* DyReSi<sub>2</sub> (Cmcm): r2SCAN meta-GGA volume of the unit cell 285.0 Å³, number of atoms in the cell 16
* GaIn5N6 (P3m1): DFT (PBEsol) unit cell volume (12 atoms) 177.8 Å³, volume per atom 14.82 Å³
* MoVC2 (R3m): r²SCAN+SOC conventional cell volume (hexagonal axes) 144.3 Å³, number of formula units Z 3, volume per atom 12.02 Å³
* VSi (Cmmm): MACE-MPA-0 (machine-learned potential) volume of the conventional unit cell (Z = 2) 51.99 Å³
* antifluorite dirubidium sulfide (Fm-3m): DFT-LDA cell volume V 425.6 Å³, number of atoms in the cell 12, volume per atom 35.47 Å³
* KLaFeBiO<sub>6</sub> (F-43m): PET-OMat-S (machine-learned potential) unit cell volume (40 atoms) 549.7 Å³, volume per atom 13.74 Å³
* VMo4Si3 (I4/mcm): DFT (PBE) conventional cell volume 450.2 Å³, number of formula units Z 4
* BaAu<sub>2</sub>Sn (R-3m): r²SCAN+SOC unit cell volume (hexagonal axes, Z = 3) 332.6 Å³
* Ga8Sn (I4/mmm): DFT (PBEsol) volume of the unit cell (Z = 2) 341.1 Å³, volume per atom 18.95 Å³
* SrTa2Si4O14 (P21): r2SCAN meta-GGA cell volume (42 atoms) 596.4 Å³
* K<sub>2</sub>NaMnF<sub>6</sub> (I4/mmm): r²SCAN+U conventional cell volume (Z = 2) 284.6 Å³
* BaSrSc4S4Se4 (C222): vdW-DF3-opt1 unit-cell volume 775.2 Å³, number of formula units Z 2
* alpha-Ga4GeO8 (C2/m): GFN1-xTB (tight binding) conventional cell volume 299.5 Å³, number of formula units Z 2
* Li<sub>2</sub>LuAlC<sub>2</sub> (P3m1): r²SCAN+rVV10 conventional cell volume (Z = 1) 64.14 Å³
* rubidium hexafluororuthenate(V) (R-3m): HSE06 hybrid DFT unit cell volume (hexagonal axes, Z = 3) 416.8 Å³
* Ge3Si (P-4m2): vdW-DF unit cell volume (4 atoms) 98.49 Å³
* CsZn4P3 (P4/mmm): r2SCAN meta-GGA unit cell volume (Z = 1) 171.6 Å³, volume per atom 21.45 Å³
* LaFI<sub>2</sub> (P6<sub>3</sub>/mmc): rev-vdW-DF2 unit cell volume 248.1 Å³, number of atoms in the cell 8
* Cu<sub>2</sub>ZnO<sub>4</sub> (I4<sub>1</sub>/amd): HSE06 hybrid DFT volume of the conventional unit cell 312.5 Å³, number of atoms in the cell 28
* Sr<sub>2</sub>ZrRuO<sub>6</sub> (I4/m): vdW-DF volume of the unit cell 274.8 Å³, number of atoms in the cell 20
* TaRhPt2 (P4/mmm): r2SCAN meta-GGA unit-cell volume 60.80 Å³, number of formula units Z 1
* CaIrMnSi<sub>2</sub> (I-4m2): N12 conventional cell volume 156.8 Å³, number of atoms in the cell 10
* GaBAsSb (R3m): DFT-LDA volume of the unit cell (hexagonal axes, 12 atoms) 237.5 Å³
* SnGe<sub>2</sub>O<sub>6</sub> (C222): r²SCAN+rVV10 unit-cell volume (18 atoms) 325.8 Å³
* RuRh2Ga3 (P-3m1): DFT (PBEsol) volume of the unit cell (12 atoms) 160.2 Å³
* ZrRuPdSi<sub>2</sub> (I-4m2): PET-OMat-S (machine-learned potential) cell volume 157.5 Å³, number of atoms in the cell 10, volume per atom 15.75 Å³
* lithium chloride (F-43m): SCAN+rVV10 unit cell volume (Z = 4) 158.6 Å³
* Fe<sub>2</sub>MnPd (Fm-3m): SevenNet-l3i5 (machine-learned potential) volume of the unit cell 198.7 Å³, number of formula units Z 4
* InAs2Se2 (R-3m): rev-vdW-DF2 unit cell volume (hexagonal axes, 15 atoms) 346.6 Å³
* KBiIrO<sub>6</sub> (Imm2): r2SCAN meta-GGA unit-cell volume (36 atoms) 567.4 Å³
* L12 Cu3Au (Pm-3m): r2SCAN meta-GGA cell volume V 52.08 Å³, number of atoms in the cell 4
* cubic SrTiO3 (Pm-3m): DFT (PBEsol) conventional cell volume 58.92 Å³, number of atoms in the cell 5